First-principles data

formula; space group; method; remark; result
tetragonal Ga₄Ge₂IrRb; P4/mmm, no. 123; r2SCAN; -; "unit cell volume 159.6 Å³; number of formula units Z 1; volume per atom 19.95 Å³"
tetragonal PtTaZnZr; P4mm, no. 99; PET-MAD-S 1.6 (machine-learned potential); -; unit-cell volume (4 atoms) 69.61 Å³
InPO4; I-4; WC; -; "conventional cell volume 191.2 Å³; number of formula units Z 2; volume per atom 15.93 Å³"
rhombohedral C₈Sn₂Ti₇V₂; R3̄m, no. 166; r2SCAN; -; "unit cell volume (hexagonal axes, Z = 3) 665.2 Å³; volume per atom 11.67 Å³"
tetragonal Al₂BSb₃; I4̄m2, no. 119; TM; -; conventional cell volume (Z = 2) 300.0 Å³
cubic Ge₆Rh₇Sc₄; Im3̄m, no. 229; r2SCAN; -; unit cell volume (34 atoms) 535.8 Å³
orthorhombic H₄Li₃Rh; Cmcm, no. 63; r2SCAN; -; "unit cell volume (Z = 4) 292.8 Å³; volume per atom 9.150 Å³"
rhombohedral BiRb₃Se₃; R3m, no. 160; r2SCAN+rVV10; -; cell volume (hexagonal axes, 21 atoms) 763.4 Å³
Pt3CdO6; Cmmm; PBEsol; -; "cell volume 233.6 Å³; number of formula units Z 2"
trigonal FeHMg₃O₅; P3̄m1, no. 164; r2SCAN+rVV10; -; "volume of the conventional unit cell 192.8 Å³; number of formula units Z 2; volume per atom 9.640 Å³"
Os7Ir5; R-3; r2SCAN; -; "volume of the unit cell (hexagonal axes) 508.0 Å³; number of formula units Z 3"
orthorhombic AsCuS₂; Pnma, no. 62; PET-MAD-S 1.6 (machine-learned potential); -; "volume of the unit cell 317.4 Å³; number of formula units Z 4; volume per atom 19.84 Å³"
hexagonal CoSnY; P6̄2m, no. 189; r2SCAN; -; volume of the conventional unit cell (Z = 3) 181.7 Å³
willemite-II N₄Si₃; -; PET-MAD-S 1.6 (machine-learned potential); -; cell volume (Z = 4) 267.7 Å³
rhombohedral F₆SrV; R3̄m, no. 166; PBEsol; -; "cell volume V (hexagonal axes) 303.5 Å³; number of formula units Z 3"
Ca2Au; Cmce; PET-MAD-S 1.6 (machine-learned potential); doubtful: it relaxed to a cell whose proportions differ from the given one's by over 8%; "cell volume (12 atoms) 396.9 Å³; volume per atom 33.08 Å³"
tetragonal BaCuO₆SrW; I4̄, no. 82; SevenNet-0 (machine-learned potential); -; volume of the unit cell (20 atoms) 271.5 Å³
orthorhombic AlCaPd₂; Pmmn, no. 59; PBEsol; -; "unit cell volume (Z = 2) 156.4 Å³; volume per atom 19.55 Å³"
hexagonal Co₃Rh₅; P6₃/mmc, no. 194; PBEsol; -; cell volume V (16 atoms) 201.6 Å³
InAlSb2; P-4m2; r2SCAN; -; "volume of the unit cell 128.6 Å³; number of formula units Z 1; volume per atom 32.15 Å³"
monoclinic MgO₄Sr; C2, no. 5; MACE-MPA-0 (machine-learned potential); -; "cell volume (12 atoms) 152.3 Å³; volume per atom 12.69 Å³"
trigonal AcCeS₆U; P3̄1c, no. 163; r2SCAN+rVV10; -; unit-cell volume (18 atoms) 514.8 Å³
orthorhombic O₄OsRh; Cmmm, no. 65; r2SCAN; -; "conventional cell volume (Z = 2) 126.6 Å³; volume per atom 10.55 Å³"
rhombohedral MoTa₂W₄; R3̄m, no. 166; rev-vdW-DF2; -; "unit cell volume (hexagonal axes) 344.1 Å³; number of formula units Z 3"
cubic STaTe; F4̄3m, no. 216; HSE12; -; "unit cell volume 1172 Å³; number of formula units Z 16"
spinel CoCr2O4; Fd-3m; r2SCAN+rVV10; -; "volume of the unit cell 570.1 Å³; number of atoms in the cell 56; volume per atom 10.18 Å³"
hexagonal SSeTa; P6̄m2, no. 187; optB88-vdW; -; unit-cell volume (Z = 2) 127.5 Å³
cubic NY₃Zn; Pm3̄m, no. 221; PBEsol; -; "volume of the conventional unit cell 104.7 Å³; number of atoms in the cell 5; volume per atom 20.93 Å³"
hexagonal C₂SiZr; P6₃mc, no. 186; MACE-MPA-0 (machine-learned potential); -; "cell volume V 106.6 Å³; number of formula units Z 2; volume per atom 13.32 Å³"
orthorhombic NiSc₃Si₃; Imm2, no. 44; PBE; -; unit-cell volume (Z = 2) 244.4 Å³
orthorhombic GeO₄Sn; Cmmm, no. 65; PET-MAD-S 1.6 (machine-learned potential); -; "unit cell volume 128.2 Å³; number of atoms in the cell 12"
Ba2CaAl; P4mm; vdW-DF-C09; -; cell volume V (4 atoms) 152.8 Å³